Computed values

| Formula | Space group | Theory | Result |
|---|---|---|---|
| NbV3Mo2 | P4/mmm | r2SCAN meta-GGA | Nb 4d PDOS at EF (states/eV/Nb atom) 0.97; V 3d PDOS at EF (states/eV/V atom) 1.15; Mo 4d PDOS at EF (states/eV/Mo atom) 0.62 |
| hexagonal Ba3CoN3 | P6_3/m | r2SCAN meta-GGA | Ba 5d PDOS at EF (states/eV/Ba atom) 0.065; Co 3d PDOS at EF (states/eV/Co atom) 0.26; N 2p PDOS at EF (states/eV/N atom) 0.18 |
| orthorhombic Bi3PdO7 | C222_1 | r2SCAN meta-GGA | Bi 6s PDOS at EF (states/eV/Bi atom) 0.28; Bi 6p PDOS at EF (states/eV/Bi atom) 0.028; Pd 4d PDOS at EF (states/eV/Pd atom) 0.50; O 2p PDOS at EF (states/eV/O atom) 0.43 |
| LaNi2Zn2 | I4/mmm | r2SCAN meta-GGA | La 5d PDOS at EF (states/eV/La atom) 0.68; La 4f PDOS at EF (states/eV/La atom) 0.082; Ni 3d PDOS at EF (states/eV/Ni atom) 0.50; Zn 3d PDOS at EF (states/eV/Zn atom) 0.009 |
| orthorhombic La2Ni9Ge | Cmmm | r2SCAN meta-GGA | La 5d PDOS at EF (states/eV/La atom) 0.29; La 4f PDOS at EF (states/eV/La atom) 0.046; Ni 3d PDOS at EF (states/eV/Ni atom) 0.71; Ge 4s PDOS at EF (states/eV/Ge atom) 0.012; Ge 4p PDOS at EF (states/eV/Ge atom) 0.34 |
| orthorhombic ScZr2TiCo2 | Ibam | r2SCAN meta-GGA | Sc 3d PDOS at EF (states/eV/Sc atom) 0.57; Zr 4d PDOS at EF (states/eV/Zr atom) 0.96; Ti 3d PDOS at EF (states/eV/Ti atom) 0.76; Co 3d PDOS at EF (states/eV/Co atom) 0.58 |
| BaTbMn2O6 | P21/c | r2SCAN+U | Ba 5d PDOS at EF (states/eV/Ba atom) 0.003; Tb 5d PDOS at EF (states/eV/Tb atom) 0.010; Mn 3d PDOS at EF (states/eV/Mn atom) 0.32; O 2p PDOS at EF (states/eV/O atom) 0.076 |
| trigonal La2PdPtSb2 | P3m1 | r2SCAN+rVV10 | La 5d PDOS at EF (states/eV/La atom) 0.32; La 4f PDOS at EF (states/eV/La atom) 0.023; Pd 4d PDOS at EF (states/eV/Pd atom) 0.048; Pt 5d PDOS at EF (states/eV/Pt atom) 0.027; Sb 5s PDOS at EF (states/eV/Sb atom) 0.003; Sb 5p PDOS at EF (states/eV/Sb atom) 0.054 |